AlBrHI [P-3m1]
functional: r2SCAN+D3(BJ)
unit cell volume: 161.3 Å³
number of atoms in the cell: 8

LaNaO6Zr2 [R3]
functional: DFT (r2SCAN)
unit cell volume (hexagonal axes, 30 atoms): 407.6 Å³

cubic perovskite BaO3Ti
functional: DFT-PBE
unit cell volume: 65.61 Å³
number of formula units Z: 1

GePZr3 [Cmcm]
functional: PET-MAD-S 1.6 (machine-learned potential)
remark: doubtful: it relaxed to a cell whose proportions differ from the given one's by over 8%
unit cell volume (Z = 4): 404.7 Å³